At the r2SCAN meta-GGA level, wurtzite LiBr [P63mc] shows a relative energy of the zinc-blende form of 3 meV per atom. According to r2SCAN+rVV10, MgPo [Fm-3m] has a relative energy of the zinc-blende form of -34 meV per atom.